{"compound": "Ti2TaMoC4", "space_group": "P2/m", "method": "PET-OMat-S (machine-learned potential)", "bulk modulus [GPa]": 290}
{"compound": "CrZn₂Ga", "space_group": "No. 123", "method": "DFT-r2SCAN", "bulk modulus [GPa]": 97}
{"compound": "V₃B₂", "space_group": "No. 63", "method": "DFT-PBEsol", "bulk modulus [GPa]": 231}
{"compound": "LiSr4CeCd4As7", "space_group": "P63/mmc", "method": "DFT-r2SCAN", "bulk modulus [GPa]": 53}
{"compound": "Ag₅In₂O₆", "space_group": "No. 162", "method": "DFT-r2SCAN", "bulk modulus [GPa]": 126}
{"compound": "Na₂Ca(SO₄)₂", "space_group": "No. 15", "method": "DFT-r2SCAN", "bulk modulus [GPa]": 49}
{"compound": "FeS₂Cl₅", "space_group": "No. 1", "method": "DFT-r2SCAN", "bulk modulus [GPa]": 4}
{"compound": "Ta₂AuAl₃", "space_group": "No. 194", "method": "DFT-r2SCAN", "bulk modulus [GPa]": 179}
{"compound": "HfAgGa₂", "space_group": "No. 123", "method": "DFT-r2SCAN", "bulk modulus [GPa]": 119}
{"compound": "YMo3B7", "space_group": "Pnma", "method": "DFT-r2SCAN", "bulk modulus [GPa]": 264}
{"compound": "Mg₃H₄O", "space_group": "No. 166", "method": "r2SCAN+rVV10", "bulk modulus [GPa]": 36}
{"compound": "Mg₅SSeTe₃", "space_group": "No. 160", "method": "PET-MAD-S 1.6 (machine-learned potential)", "bulk modulus [GPa]": 41}
{"compound": "Na₂BaSrBi₂", "space_group": "No. 115", "method": "HISS", "bulk modulus [GPa]": 23}
{"compound": "Ti₂N", "space_group": "No. 166", "method": "DFT-r2SCAN", "bulk modulus [GPa]": 178}
{"compound": "HfMnRhCo", "space_group": "No. 216", "method": "DFT-PBEsol", "bulk modulus [GPa]": 185}
{"compound": "Cs₂MnF₆", "space_group": "No. 225", "method": "r2SCAN+U", "bulk modulus [GPa]": 19}
{"compound": "Nb₆RuPd", "space_group": "No. 200", "method": "DFT-r2SCAN", "bulk modulus [GPa]": 208}
{"compound": "Mo₂O₃", "space_group": "No. 60", "method": "r2SCAN+U", "bulk modulus [GPa]": 210}
{"compound": "LiIrS₂", "space_group": "No. 164", "method": "PET-OMat-S (machine-learned potential)", "bulk modulus [GPa]": 76}
{"compound": "YbPtSb", "space_group": "F-43m", "method": "SevenNet-l3i5 (machine-learned potential)", "bulk modulus [GPa]": 83}
{"compound": "Ba₂MnTeO₆", "space_group": "No. 225", "method": "r2SCAN+U", "bulk modulus [GPa]": 128}
{"compound": "RuRh₄Ga₅", "space_group": "No. 123", "method": "DFT-HSE06", "bulk modulus [GPa]": 216}
{"compound": "Ti₃CoC", "space_group": "No. 63", "method": "DFT-r2SCAN", "bulk modulus [GPa]": 171}
{"compound": "Mn₂CrS₆", "space_group": "No. 12", "method": "r2SCAN+rVV10", "bulk modulus [GPa]": 42}
{"compound": "Ca2MoO4", "space_group": "I4/mmm", "method": "PET-MAD-S 1.6 (machine-learned potential)", "bulk modulus [GPa]": 153}
{"compound": "V₆WRu", "space_group": "No. 38", "method": "DFT-r2SCAN", "bulk modulus [GPa]": 227}
{"compound": "SrCaPtGa", "space_group": "No. 38", "method": "DFT-r2SCAN", "bulk modulus [GPa]": 39}
{"compound": "BeAg2SnS4", "space_group": "I-42m", "method": "DFT-r2SCAN", "bulk modulus [GPa]": 67}
{"compound": "Sr₃CrTa₂O₉", "space_group": "No. 164", "method": "r2SCAN+U", "bulk modulus [GPa]": 186}
{"compound": "Cu₂ZnSiTe₂Se₂", "space_group": "No. 1", "method": "r2SCAN+rVV10", "bulk modulus [GPa]": 66}
{"compound": "V₄Mo₂Al₃", "space_group": "No. 12", "method": "DFT-r2SCAN", "bulk modulus [GPa]": 146}
{"compound": "WMoS4", "space_group": "P-3m1", "method": "r2SCAN+rVV10", "bulk modulus [GPa]": 59}